DFT results

compound  symmetry  functional  result
LiBe2SiGe  P4/nmm  DFT-PBE  unit cell volume (Z = 2) 141.9 Å³
SnIn2Se2Te2  I-4m2  DFT-r2SCAN  cell volume V 409.4 Å³; number of formula units Z 2; volume per atom 29.24 Å³